Calculated properties

r2SCAN+U predicts that a (10-1)-oriented RbMnF4·H2O surface in C2/c (H-terminated, with HO beneath) has a sphere-integrated magnetic moment of the topmost manganese atoms of 3.23 Bohr magnetons.
r2SCAN meta-GGA gives the (10-11) surface of SmCrGe3 in P63/mmc (ending in half a plane of Cr over Sm) (remark: 4f moments left out) a sphere-integrated magnetic moment of the topmost chromium atoms of 3.60 Bohr magnetons.
r2SCAN meta-GGA predicts that the (102) surface of GdBi2O4I in P4/mmm (ending in O over O and GdBi2I) has a sphere-integrated magnetic moment of the topmost gadolinium atoms of 6.86 Bohr magnetons.
r2SCAN+U gives the (010) surface of BaCo3O6 in C2/m (ending in CoO2 over BaCoO2) a sphere-integrated magnetic moment of the topmost cobalt atoms of 1.76 Bohr magnetons.
r2SCAN meta-GGA predicts that the (101) surface of NbFeAs in Pnma (ending in NbAs over Nb) has a sphere-integrated magnetic moment of the topmost iron atoms of 2.76 Bohr magnetons.
r2SCAN meta-GGA predicts that the (010) surface of U2Mo3Si4 in P21/c (ending in UMo over Si) has a sphere-integrated magnetic moment of the topmost uranium atoms of 2.53 Bohr magnetons and a sphere-integrated magnetic moment of the topmost molybdenum atoms of 0.01 Bohr magnetons.
r2SCAN+rVV10 predicts that a (31-2)-oriented Bi2MnSe4 surface in C2/m (Se-terminated, with Bi beneath) has a sphere-integrated magnetic moment of the topmost manganese atoms of 4.30 Bohr magnetons.
r2SCAN meta-GGA gives a (001)-oriented NiPt surface in C2/m (Ni-terminated, with Pt beneath) a sphere-integrated magnetic moment of the topmost nickel atoms of 1.08 Bohr magnetons and a sphere-integrated magnetic moment of the topmost platinum atoms of 0.35 Bohr magnetons.
r2SCAN meta-GGA gives a (101)-oriented Ni4Ir3 surface in I4/mmm (Ni-terminated, with Ir, Ni, Ir, Ni and Ir beneath) a sphere-integrated magnetic moment of the topmost nickel atoms of 0.94 Bohr magnetons and a sphere-integrated magnetic moment of the topmost iridium atoms of 0.53 Bohr magnetons.
r2SCAN meta-GGA gives a (011)-oriented Gd3Zn11 surface in Immm (terminated by a half layer of Zn, with Zn and Zn beneath) a sphere-integrated magnetic moment of the topmost gadolinium atoms of 7.23 Bohr magnetons.
r2SCAN+U gives a (0001)-oriented FePtSbO6 surface in P-31c (terminated by a half layer of Fe, with 3 O beneath) a sphere-integrated magnetic moment of the topmost iron atoms of 3.84 Bohr magnetons.
r2SCAN meta-GGA gives the (0001) surface of NiAs-type FeSb in P63/mmc (ending in half a plane of Fe over Sb) a sphere-integrated magnetic moment of the topmost iron atoms of 2.93 Bohr magnetons.
r2SCAN meta-GGA gives the (110) surface of Co2TiSi in Fm-3m (ending in Co2TiSi over Co2TiSi) a sphere-integrated magnetic moment of the topmost cobalt atoms of 0.79 Bohr magnetons.
r2SCAN+U gives a (010)-oriented Y2AlCrO6 surface in P21/c (terminated by 2 O, with Y beneath) a sphere-integrated magnetic moment of the topmost chromium atoms of 2.32 Bohr magnetons.
r2SCAN meta-GGA gives a (110)-oriented M-type GdTaO4 surface in C2/c (GdO-terminated, with O beneath) a sphere-integrated magnetic moment of the topmost gadolinium atoms of 6.79 Bohr magnetons.
r2SCAN meta-GGA predicts that a (100)-oriented Ba2V3O9 surface in P21 (terminated by O (out of 3 O), with 2 O (out of 3 O) and V beneath) has a sphere-integrated magnetic moment of the topmost vanadium atoms of 0.00 Bohr magnetons.
r2SCAN+U gives a (110)-oriented MgMnGe2O6 surface in C2/c (O-terminated, with Mn beneath) a sphere-integrated magnetic moment of the topmost manganese atoms of 3.98 Bohr magnetons.
r2SCAN+U predicts that a (01-12)-oriented ZnCoF6 surface in R-3 (F-terminated, with 2 F beneath) has a sphere-integrated magnetic moment of the topmost cobalt atoms of 0.83 Bohr magnetons.
r2SCAN+U predicts that a (100)-oriented SrFe3O(PO4)3 surface in P21/m (O-terminated, with 2 O beneath) has a sphere-integrated magnetic moment of the topmost iron atoms of 3.76 Bohr magnetons.
r2SCAN meta-GGA predicts that a (111)-oriented HfCr2 surface in Fd-3m (terminated by a half layer of Cr, with Hf beneath) has a sphere-integrated magnetic moment of the topmost chromium atoms of 3.58 Bohr magnetons.
r2SCAN meta-GGA predicts that a (103)-oriented EuRu2Si2 surface in I4/mmm (Ru-terminated, with Si beneath) has a sphere-integrated magnetic moment of the topmost europium atoms of 6.79 Bohr magnetons.